Computed values

We ran DFT-HSE06 on the N–Cu complex (N_O–Cu_i) in corundum (Al2O3) (remark: N_O–Cu_i(+5) may not be converged; shallow levels aren't counted) and found that its most positive stable net charge is 5 e.